DFT results

r2SCAN+rVV10 gives LiYb$_{2}$Cl$_{5}$ (C2/c) a volume of the conventional unit cell of 680.0 Å³, a number of formula units Z of 4 and a volume per atom of 21.25 Å³.

r²SCAN gives In$_{7}$Ga$_{2}$Sn$_{2}$ (C2/m) a cell volume of 559.7 Å³, a number of atoms in the cell of 22 and a volume per atom of 25.44 Å³.

r²SCAN gives YSc$_{2}$AlN$_{4}$ (I$\bar{4}$m2) a unit cell volume (Z = 2) of 187.2 Å³.

GGA-PBEsol predicts that MgScZn (P4/nmm) has a conventional cell volume (6 atoms) of 116.4 Å³.

r2SCAN+rVV10 predicts that CuMo3S4 (P-1) has a cell volume (Z = 2) of 269.4 Å³.

r²SCAN predicts that YFe$_{5}$Al$_{7}$ (Imm2) has a cell volume V of 377.3 Å³ and a number of atoms in the cell of 26.

r²SCAN predicts that Ge$_{5}$STe$_{4}$ (R$\bar{3}$m) has a unit-cell volume (hexagonal axes) of 752.1 Å³ and a number of formula units Z of 3.

DFT-LDA gives SiC$_{7}$ (P$\bar{4}$3m) a unit cell volume (8 atoms) of 53.24 Å³.

PET-OMat-S (machine-learned potential) predicts that Ga$_{4}$SiGeTe$_{2}$ (I$\bar{4}$) has a unit cell volume of 435.5 Å³ and a number of formula units Z of 2.

GFN1-xTB (tight binding) predicts that Co$_{3}$PtSi$_{4}$ (R3) has a volume of the unit cell (hexagonal axes) of 301.8 Å³ and a number of atoms in the cell of 24.

AM05 gives In (indium) (I4/mmm) a volume of the unit cell of 51.73 Å³ and a number of atoms in the cell of 2.

r2SCAN+rVV10 predicts that I-copper(I) tetrathiomolybdate (I$\bar{4}$2m) has a cell volume of 290.5 Å³, a number of atoms in the cell of 14 and a volume per atom of 20.75 Å³.

PW91 gives ScSe (scandium monoselenide) (P6$_{3}$/mmc) a volume of the conventional unit cell of 83.27 Å³, a number of formula units Z of 2 and a volume per atom of 20.82 Å³.

HSE gives Ti3SiGe (Cmcm) a conventional cell volume (20 atoms) of 326.4 Å³.

SCAN+rVV10 gives anti-PbCl2-type rubidium telluride a volume of the unit cell (Z = 4) of 543.7 Å³.

HSE gives GaTaO$_{4}$ (gallium tantalate) (Pnc2) a cell volume of 127.9 Å³ and a number of formula units Z of 2.

r2SCAN+rVV10 gives Sr$_{4}$Bi$_{2}$Te (I$\bar{4}$2d) a unit cell volume (28 atoms) of 1016 Å³.

r²SCAN gives Ge2TcO6 (P21/c) a unit cell volume (36 atoms) of 355.3 Å³.

PBE+D3(BJ) predicts that TiSn$_{2}$S$_{6}$ (C2/m) has a volume of the conventional unit cell (Z = 2) of 382.7 Å³ and a volume per atom of 21.26 Å³.

r²SCAN gives YAlTeO6 (P-31c) a unit cell volume of 212.9 Å³, a number of atoms in the cell of 18 and a volume per atom of 11.83 Å³.

DFT-LDA gives rock-salt mercuric oxide a cell volume V of 108.7 Å³, a number of atoms in the cell of 8 and a volume per atom of 13.59 Å³.

r²SCAN predicts that Bi$_{2}$CuO$_{6}$ (P2$_{1}$/c) has a unit cell volume of 229.3 Å³ and a number of atoms in the cell of 18.

PBE+D3(BJ) gives ZnAl$_{2}$SnO$_{6}$ (P$\bar{3}$m1) a conventional cell volume (Z = 1) of 113.3 Å³.

r2SCAN+rVV10 gives YPt4Ag (F-43m) a cell volume of 420.7 Å³ and a number of atoms in the cell of 24.

rev-vdW-DF2 predicts that Pb$_{8}$S$_{3}$Se$_{5}$ (Pm) has a unit-cell volume of 452.7 Å³, a number of formula units Z of 1 and a volume per atom of 28.29 Å³.

r2SCAN+rVV10 gives AlSbO$_{4}$ (aluminum antimonate) (I$\bar{4}$) a cell volume V of 220.3 Å³, a number of atoms in the cell of 12 and a volume per atom of 18.36 Å³.

r²SCAN gives SrYKSe$_{3}$ (Cmcm) (remark: doubtful: the cell may not be fully relaxed) a unit cell volume of 1308 Å³ and a number of atoms in the cell of 24.

r²SCAN predicts that TaNb$_{11}$ (Immm) has a unit-cell volume of 431.8 Å³ and a number of formula units Z of 2.

r2SCAN+rVV10 predicts that rock-salt SnTe (Fm-3m) has a unit cell volume (8 atoms) of 255.1 Å³.

r2SCAN+rVV10 predicts that In$_{2}$Te$_{3}$ (indium(III) telluride) (I$\bar{4}$) has a unit-cell volume (Z = 8) of 1537 Å³.

MACE-MPA-0 (machine-learned potential) predicts that Hg2SeTe (P-4m2) has a unit-cell volume (4 atoms) of 136.2 Å³.

r²SCAN gives NiAs-type IrSn (P63/mmc) a cell volume V (Z = 2) of 77.92 Å³ and a volume per atom of 19.48 Å³.